Simulation summary

With r2SCAN, we obtain for LaAu2ZnGa2 in P-3m1 a lanthanum 5d occupation number per atom of 2.2, a band center ε_5d − EF of occupied La states of -2.29 eV, a lanthanum 4f occupation number per atom of 0.1, a band center ε_4f − EF of occupied La states of -1.75 eV, a gold 5d occupation number per atom of 9.6 and a band center ε_5d − EF of occupied Au states of -5.22 eV.
Calculations on Na3Pb2NbSe6 in C2/m with r2SCAN+rVV10 yield a lead 6s occupation number per atom of 1.9, an occupied Pb 6s band center relative to the valence band maximum of -7.38 eV, a lead 6p occupation number per atom of 1.7, a niobium 4d occupation number per atom of 3.8, a selenium 4p occupation number per atom of 4.7 and an occupied Se 4p band center relative to the valence band maximum of -2.59 eV.
With r2SCAN, we obtain for Ba8RhPt2Zn in P2/m a barium 5p occupation number per atom of 6.0, a band center ε_5p − EF of occupied Ba states of -14.20 eV, a rhodium 4d occupation number per atom of 9.1, a band center ε_4d − EF of occupied Rh states of -1.70 eV, a platinum 5d occupation number per atom of 9.5 and a band center ε_5d − EF of occupied Pt states of -2.91 eV.
Calculations on VCrMn2 in Fm-3m with r2SCAN yield a vanadium 3d occupation number per atom of 4.0, a band center ε_3d − EF of occupied V states of -1.92 eV, a chromium 3d occupation number per atom of 5.0, a band center ε_3d − EF of occupied Cr states of -2.75 eV, a manganese 3d occupation number per atom of 5.6 and a band center ε_3d − EF of occupied Mn states of -3.07 eV.